DFT results

Compound; Theory; Result
P4/nmm ZrSiS(001) on Pm-3m Sr3BiN(110); r²SCAN+rVV10; minimum interfacial distance 2.96 Å
Zr (0001) (P63/mmc)/PbS (111) (Fm-3m) stack; r²SCAN+rVV10; minimum interfacial distance 2.51 Å
Fm-3m Ag(100) on Cmc21 Al4CO4(010), fit 2; r²SCAN+rVV10; "minimum interfacial distance 2.35 Å; interface dipole -0.438 eV"
WN (0001) (P-6m2)/Al4C3 (0001) (R-3m) stack; r²SCAN+rVV10; "minimum interfacial distance 2.28 Å; interface dipole 2.20 eV"
InGaP2 (001) (P-4m2) [zincblende (100)]/CdSnP2 (100) (I-42d) stack, fit 4; r²SCAN+rVV10; minimum distance across the interface 2.49 Å
P-6m2 WC(10-10) on P21/c HfO2(11-1); r²SCAN+rVV10; "minimum interfacial distance 1.40 Å; interface dipole 0.164 eV"
ThNi2 (10-11) (P6/mmm)/Sr2ZnN2 (110) (I4/mmm) stack; r²SCAN+rVV10; "minimum interfacial distance 1.87 Å; interface dipole 1.07 eV"
Ti (10-11) (P63/mmc)/MgMoN2 (10-10) (P63/mmc) stack, fit 2; r²SCAN+rVV10; "minimum interfacial distance 2.03 Å; interface dipole 0.728 eV"
Cmcm ZrSi2(021) on P-4m2 AlGaAs2(112) [zincblende (110)]; r²SCAN+rVV10; "minimum interfacial distance 2.32 Å; interface dipole 0.472 eV"
MnPt (001) (P4/mmm)/RuP2 (101) (Pnnm) stack; r²SCAN+rVV10; "minimum interfacial distance 2.31 Å; interface dipole -0.48 eV"
PrPt2 (110) (Fd-3m)/YNiBi (110) (F-43m) stack; r²SCAN+rVV10; "minimum interfacial distance 2.36 Å; interface dipole 0.00 eV"
Cu (100) (Fm-3m)/FeS2 (100) (Pa-3) stack; r²SCAN+rVV10; "minimum interfacial distance 2.17 Å; interface dipole -0.0712 eV"
BaMoO3 (110) (Pm-3m)/Ga2O3 (100) (C2/m) stack; r²SCAN+rVV10; "minimum interfacial distance 1.94 Å; interface dipole -1.14 eV"
ErAs (100) (Fm-3m)/Li2Te (111) (Fm-3m) stack; r²SCAN+rVV10; "minimum interfacial distance 2.55 Å; interface dipole 0.72 eV"
Ag (110) (Fm-3m)/Ag2BaGeS4 (110) (I-42m) stack, fit 2; r²SCAN+rVV10; "minimum interfacial distance 2.50 Å; interface dipole -0.00195 eV"
Cu6Sn5 (110) (C2/c)/SiO2 (101) (P41212) stack; r²SCAN+rVV10; "minimum interfacial distance 2.00 Å; interface dipole -3.00 eV"
Fm-3m VH2(111) on Pnma YScO3(100); r²SCAN+rVV10; "minimum interfacial distance 2.01 Å; interface dipole 1.18 eV"
CuRhO2 (10-14) (R-3m)/LaAlO3 (110) (Pm-3m) stack; r²SCAN+rVV10; minimum interfacial distance 1.80 Å
Tc (0001) (P63/mmc)/YFeO3 (110) (Pnma) stack; r²SCAN+rVV10; "minimum interfacial distance 2.05 Å; interface dipole 0.46 eV"
YP (100) (Fm-3m)/Ba4Ta2O9 (10-10) (P63/m) stack; r²SCAN+rVV10; "minimum interfacial distance 2.25 Å; interface dipole 1.92 eV"
TiC (100) (Fm-3m)/RuTe2 (100) (Pa-3) stack; r²SCAN+rVV10; "minimum interfacial distance 2.22 Å; interface dipole -0.01 eV"
NiSi (111) (Pnma)/CsAuCl3 (112) (I4/mmm) stack; r²SCAN+rVV10; "minimum interfacial distance 2.13 Å; interface dipole -1.14 eV"
NbIr3 (111) (Pm-3m)/MgB9N (0001) (R-3m) stack; r²SCAN+rVV10; "minimum interfacial distance 2.23 Å; interface dipole 0.966 eV"
Cu (100) (Fm-3m)/NiF2 (100) (P42/mnm) stack; r²SCAN+rVV10; "minimum interfacial distance 2.06 Å; interface dipole -1.28 eV"